First-principles data

[PBEsol] rhombohedral LiYSeTe (space group R3m): volume of the unit cell (hexagonal axes, Z = 3) = 297.4 Å³
[EAM (force field)] cubic AgPb (space group Pm3̄m): unit-cell volume (Z = 1) = 46.29 Å³, volume per atom = 23.15 Å³
[r2SCAN] tetragonal ScHf₂P₂ (space group P4/mbm): unit-cell volume (Z = 2) = 173.4 Å³
[PBEsol] monoclinic Ba₂Bi₂O₂S₃ (space group C2/m): volume of the unit cell (Z = 2) = 431.7 Å³, volume per atom = 23.98 Å³